Li2AuZn (No. 216); r2SCAN; mass per unit volume 7.85 g cm⁻³; formation energy with respect to competing phases -31 meV per atom; E_coh 2.45 eV/atom; total DOS at the Fermi energy 0.31 per eV per atom
RbGdO2 (Fd-3m); PBE; mass per unit volume 6.44 g cm⁻³; formation energy with respect to competing phases 75 meV per atom; E_coh 5.22 eV/atom
Na4Ba3Pd3 (No. 65); r²SCAN+rVV10; mass per unit volume 3.87 g cm⁻³; formation energy with respect to competing phases 71 meV per atom; E_coh 2.72 eV/atom; total DOS at the Fermi energy 0.55 per eV per atom
MoTe3SeI (No. 2); rev-vdW-DF2; mass per unit volume 5.94 g cm⁻³
Co8H (No. 225); r2SCAN; mass per unit volume 8.83 g cm⁻³; E_coh 4.42 eV/atom; total DOS at the Fermi energy 0.64 per eV per atom
Li3SbS3 (No. 160); r2SCAN; mass per unit volume 2.83 g cm⁻³; formation energy with respect to competing phases 39 meV per atom; E_coh 3.37 eV/atom
Ce2Ir5B2 (R-3m); PBE; mass per unit volume 15.14 g cm⁻³; formation energy with respect to competing phases -42 meV per atom; E_coh 7.18 eV/atom; total DOS at the Fermi energy 0.83 per eV per atom
YMn2P2 (I4/mmm); r2SCAN; mass per unit volume 5.38 g cm⁻³; E_coh 4.40 eV/atom; total DOS at the Fermi energy 0.537 per eV per atom